DFT results

Within r²SCAN+U, monoclinic FeHf(SO4)3 in Cc is found to have a mean electron effective mass of 11.00 m_e.

Within r²SCAN+U+rVV10, monoclinic MnSnI4 in P2/c is found to have a barrier to sliding of 1.29 meV/Å².

tetragonal Ni2B in I4/mcm (temp. 300 K) was studied in r²SCAN (remark: metallic, and in good metals electrons carry most of the heat; the lattice part leaves out scattering by electrons, so may be too high), where its electronic thermal conductivity by Wiedemann Franz at 300 K equals 90 W/(m K), its lattice thermal conductivity equals 15 W/(m K), its isotopically pure lattice thermal conductivity equals 16 W/(m K), its lattice thermal conductivity in 100 nm grains equals 10 W/(m K), its lattice thermal diffusivity equals 3.6 mm²/s, its isochoric heat capacity equals 4.00 MJ/(m³ K) and its heat capacity weighted anharmonic linewidth percent of frequency equals 1.5. Measurements on it find a thermal conductivity of 54.8 W/(m K).

Within r²SCAN, rhombohedral BiCu3Se3 in R-3 is found to have a band centre from the valence band top (filled shells, Se 4p) of -3.57 eV.

ZrTi2Mn in Immm was studied in r²SCAN, where its mean Bader basin volume (Zr) equals 17.1 Å³, its mean Bader basin volume (Ti) equals 14.3 Å³ and its mean Bader basin volume (Mn) equals 21.3 Å³.

tetragonal SrMg2H6 in P4/mmm (pressurized to 12 GPa) was studied in N12, where its static dielectric constant equals 11.

monoclinic SrLaGaS4 in P21/m was studied in r²SCAN+rVV10 (remark: has imaginary modes; without LO-TO splitting), where its highest zone-center phonon frequency equals 390 cm-1.

trigonal SrCaRu2O8 in P-3m1 was studied in r²SCAN (remark: has imaginary modes), where its most imaginary phonon frequency equals -79 cm-1 and its highest phonon frequency equals 889 cm-1.

Within HSE, Al on the S site (Al_S) in defect-spinel Al2S3 (16h site at (0, 0.02, 0.41)) (remark: further charges may be stable) is found to have a transition level above valence band (+3/+1) of 1.45 eV, a transition level below conduction band (+3/+1) of 1.14 eV, a transition level above valence band (+1/-1) of 2.47 eV and a transition level below conduction band (+1/-1) of 0.12 eV.

tetragonal LaSc2Al in P4/mmm was studied in r²SCAN, where its states at the Fermi level per eV per atom of its element (La 5d) equals 0.81, its states at the Fermi level per eV per atom of its element (La 4f) equals 0.13, its states at the Fermi level per eV per atom of its element (Sc 3d) equals 0.78 and its states at the Fermi level per eV per atom of its element (Al 3p) equals 0.15.

Within HSE, Al incorporated on the Be sublattice (Al_Be) in orthorhombic HgBeS2 in Pna21 is found to have a transition level above valence band (+1/0) of 2.56 eV and a transition level below conduction band (+1/0) of 0.02 eV.

Within r²SCAN, a neutral Ga-on-Sc antisite (14-fold site) in Sc4CoZnGa2 in R-3m (32-atom cell) is found to have a density of states within about 0.4 eV of the Fermi level of 0.454 states/eV per atom, a spin polarisation near the Fermi level of -1.77 %, a net spin moment of the cell of 2.671 μB and a largest spin moment on one atom of 1.721 μB.

Within r²SCAN, triclinic Hf7TiO16 in P1 is found to have a highest polar longitudinal frequency of 801 cm-1.

Holes in the valence band of hexagonal BaGaAsO in P63mc was studied in HSE06+SOC, where its Seebeck coefficient at 600 K (doping 1e+18 per cm³) equals 527 μV/K, its Seebeck coefficient at 600 K (doping 1e+19 per cm³) equals 334 μV/K, its Seebeck coefficient at 600 K (doping 1e+20 per cm³) equals 175 μV/K and its Seebeck coefficient at 600 K (doping 1e+21 per cm³) equals 77 μV/K.

The 119Sn Mössbauer spectrum of Sr2Ca3Sn4 in P21/c was studied in r²SCAN, where its mean isomer shift against CaSnO3 or SnO2 equals 1.98 mm/s.

Within r²SCAN, Rb2AgP in Cmcm is found to have a formation energy of -0.4 eV/atom.